First-principles data

orthorhombic Sr2Fe2O5 in Pbam, no. 55
functional: DFT-r2SCAN
Néel point: 782 K
MFA critical temperature Tc: 1160 K
Weiss constant θ: -1150 K
width of the magnon spectrum: 132 meV
max. magnon speed: 48 km/s
spin-wave velocity along the slowest direction: 39 km/s
observed: Sr2Fe2O5 (Ima2): Néel temperature 700 K

Mg3MnN3 in P63/mmc
functional: DFT-r2SCAN
Néel point: 75 K
MFA critical temperature Tc: 116 K
Weiss constant θ: -168 K
width of the magnon spectrum: 38 meV
max. magnon speed: 16 km/s

tetragonal La2FePt3Si4 in P-4m2, no. 115
functional: DFT-r2SCAN
Néel point: 217 K
MFA critical temperature Tc: 372 K
width of the magnon spectrum: 81 meV

orthorhombic FeUO4 in Pca2_1, no. 29
functional: r2SCAN+U
Néel point: 20 K
MFA critical temperature Tc: 57 K
Weiss constant θ: 41 K
width of the magnon spectrum: 14 meV
max. magnon speed: 1.0 km/s
spin-wave velocity along the slowest direction: 0.18 km/s
observed: FeUO4 (orthorhombic Pbcn): Néel temperature 55 K (upper transition, to non-collinear antiferromagnetic state)

rhombohedral KOsF6 in R-3, no. 148
functional: DFT-r2SCAN
Néel point: 3.2 K
MFA critical temperature Tc: 4.4 K
Weiss constant θ: -4.3 K
width of the magnon spectrum: 0.79 meV
max. magnon speed: 0.35 km/s

monoclinic PbFe2V2O8F2 in C2/m, no. 12
functional: r2SCAN+U
Néel point: 12 K
MFA critical temperature Tc: 37 K
Weiss constant θ: -51 K
width of the magnon spectrum: 3.9 meV
max. magnon speed: 1.6 km/s

Co2HfGe in Cmcm
functional: DFT-r2SCAN
Néel point: 625 K
MFA critical temperature Tc: 884 K
Weiss constant θ: -375 K
width of the magnon spectrum: 578 meV
max. magnon speed: 130 km/s
spin-wave velocity along the slowest direction: 75 km/s

Cs3BaMn2F9 in P-3m1
functional: r2SCAN+U
Néel point: 12 K
MFA critical temperature Tc: 32 K
Weiss constant θ: -32 K
width of the magnon spectrum: 3.3 meV
max. magnon speed: 1.3 km/s

monoclinic BaMnSe2 in P2_1/c, no. 14
functional: DFT-r2SCAN
Néel point: 119 K
MFA critical temperature Tc: 306 K
Weiss constant θ: -354 K
width of the magnon spectrum: 33 meV
max. magnon speed: 16 km/s

monoclinic Sr4CrMoO8 in C2/m, no. 12
functional: DFT-r2SCAN
Néel point: 126 K
MFA critical temperature Tc: 292 K
Weiss constant θ: -179 K
width of the magnon spectrum: 127 meV
max. magnon speed: 37 km/s

orthorhombic CuSeO3·2H2O in P2_12_12_1, no. 19
functional: r2SCAN+U
Néel point: 20 K
MFA critical temperature Tc: 32 K
Weiss constant θ: -41 K
width of the magnon spectrum: 19 meV
max. magnon speed: 9.0 km/s
spin-wave velocity along the slowest direction: 4.6 km/s

monoclinic LaAgMgFeO6 in Pc, no. 7
functional: r2SCAN+U
Néel point: 41 K
MFA critical temperature Tc: 61 K
Weiss constant θ: -45 K
width of the magnon spectrum: 9.0 meV
max. magnon speed: 5.3 km/s
spin-wave velocity along the slowest direction: 1.9 km/s

tetragonal ScZr2In in I4/mmm, no. 139
functional: DFT-r2SCAN
Néel point: 159 K
MFA critical temperature Tc: 186 K
Weiss constant θ: -0.75 K
width of the magnon spectrum: 141 meV
max. magnon speed: 45 km/s

rhombohedral K4VBr6 in R-3c, no. 167
functional: r2SCAN+U+rVV10
Néel point: 1.1 K
MFA critical temperature Tc: 1.4 K
Weiss constant θ: 0.14 K
width of the magnon spectrum: 0.37 meV

FeV2O6 in P42nm
functional: DFT-r2SCAN
Néel point: 158 K
MFA critical temperature Tc: 240 K
Weiss constant θ: -27 K
width of the magnon spectrum: 143 meV
max. magnon speed: 7.9 km/s

hexagonal perovskite NaBa3Ru2O9
functional: DFT-r2SCAN
Néel point: 140 K
MFA critical temperature Tc: 225 K
width of the magnon spectrum: 74 meV
max. magnon speed: 15 km/s
spin-wave velocity along the slowest direction: 8.9 km/s